Cu3Se2S in Cmcm by r²SCAN+rVV10 => net moment 0.00 μB/atom
antimony trifluoride in Ama2 by HSE06+D3 => net moment 0.00 μB/atom
V5SiSb2 in I4/mcm by r²SCAN => net moment 0.00 μB/atom
rubidium lithium cadmium sulfide (RbLiCd3S4) in Cm by r²SCAN => net moment 0.00 μB/atom
potassium tin selenide (K2Sn2Se5) in C2/c by r²SCAN+rVV10 => net moment 0.00 μB/atom
K2Al2Si3O10 in Fdd2 by r²SCAN => net moment 0.00 μB/atom
sodium zinc oxide (Na2ZnO2) in P2_1/c by r²SCAN => net moment 0.00 μB/atom
scandium molybdenum boride (ScMo2B4) in Immm by r²SCAN => net moment 0.00 μB/atom